Simulation summary

We ran PET-MAD-S 1.6 (machine-learned potential) on Al5Sn in Cmmm and found that its cell volume V (Z = 2) is 212.6 Å³ and its volume per atom is 17.72 Å³.

When tetragonal Ba2O6TiV in P4/mmm, no. 123 is calculated with DFT (r2SCAN), the cell volume V is 124.6 Å³ and the number of atoms in the cell is 10.

When Sc4InN5 in C2/m is calculated with DFT (r2SCAN), the cell volume V is 232.6 Å³ and the number of atoms in the cell is 20.

We ran r²SCAN+D3(BJ) on monoclinic GaIn3Se4 in Cm, no. 8 and found that its cell volume V is 451.8 Å³ and its number of formula units Z is 2.

We ran DFT (PBEsol) on monoclinic GeIn2O7Si in Cm, no. 8 and found that its cell volume V (Z = 2) is 274.5 Å³.

When trigonal Al2Au2LaZn in P-3m1, no. 164 is calculated with TM, the cell volume V is 118.1 Å³ and the number of atoms in the cell is 6.

When KCu3VS4 in P-43m is calculated with revPBE, the cell volume V (Z = 1) is 204.8 Å³ and the volume per atom is 22.75 Å³.

When NaInTe2 in Ibam is calculated with r²SCAN+rVV10, the cell volume V is 495.2 Å³, the number of formula units Z is 4 and the volume per atom is 30.95 Å³.

When cubic Ga2In6O8Pt in Fm-3m, no. 225 is calculated with DFT-LDA, the cell volume V is 974.5 Å³ and the number of atoms in the cell is 68.

When orthorhombic HfN4W3 in Cmmm, no. 65 is calculated with SevenNet-0 (machine-learned potential), the cell volume V (16 atoms) is 168.5 Å³.

When Zn26SnTe27 in Cm is calculated with r²SCAN+rVV10, the cell volume V (Z = 2) is 3076 Å³ and the volume per atom is 28.48 Å³.

We ran DFT (PBEsol) on hexagonal LaLi3Mn2 in P6/mmm, no. 191 (remark: not the ground state) and found that its cell volume V (6 atoms) is 112.1 Å³.

When SnBrCl in Amm2 is calculated with optB86b-vdW, the cell volume V is 514.8 Å³ and the number of formula units Z is 6.

When Co3Sn2S2 in R-3m is calculated with PBE+D3, the cell volume V (hexagonal axes) is 317.9 Å³ and the number of formula units Z is 3.

We ran DFT (r2SCAN) on tetragonal AgPrS2 in P-421m, no. 113 and found that its cell volume V (8 atoms) is 195.1 Å³.

We ran hybrid DFT (HSE06) on monoclinic Al2Co3Nb4Ni3 in Pm, no. 6 and found that its cell volume V (Z = 1) is 156.2 Å³ and its volume per atom is 13.02 Å³.

We ran SevenNet-0 (machine-learned potential) on orthorhombic CrTi5 in Cmmm, no. 65 and found that its cell volume V (Z = 2) is 194.1 Å³.

We ran r²SCAN+D3(BJ)-ATM on Bi2O2Te in I4/mmm and found that its cell volume V is 200.8 Å³, its number of formula units Z is 2 and its volume per atom is 20.08 Å³.

We ran DFT (r2SCAN) on hexagonal AcCu3Lu2Si3 in P-6m2, no. 187 and found that its cell volume V (Z = 1) is 172.2 Å³.

We ran DFT-LDA on orthorhombic Ge7Pb in Pmm2, no. 25 and found that its cell volume V is 386.3 Å³ and its number of atoms in the cell is 16.

We ran MACE-MPA-0 (machine-learned potential) on tetragonal CHf3N3Ti in P4mm, no. 99 and found that its cell volume V is 91.05 Å³ and its number of atoms in the cell is 8.

We ran DFT (r2SCAN) on TiCuIn in Cmcm and found that its cell volume V is 196.6 Å³ and its number of atoms in the cell is 12.

We ran DFT (PBEsol) on Rh4Ni3Ge in I4/mmm and found that its cell volume V (16 atoms) is 198.7 Å³.

When rhombohedral Hg5MgSe6 in R3, no. 146 is calculated with DFT (PBEsol), the cell volume V (hexagonal axes, 36 atoms) is 1025 Å³.